Calculated properties

formula, space group, functional, result
LaPt₃B, P4mm, r2SCAN+rVV10, unit cell volume 82.90 Å³; number of formula units Z 1
CaAgF₃, Cmmm, r2SCAN, unit cell volume 325.6 Å³; number of atoms in the cell 20
ordered In₀.₅Ga₀.₅AlBSb₃, P1, SevenNet-0 (machine-learned potential), unit cell volume 313.6 Å³; number of atoms in the cell 12
A15 V₃Ir, -, PBEsol, unit cell volume 105.8 Å³; number of formula units Z 2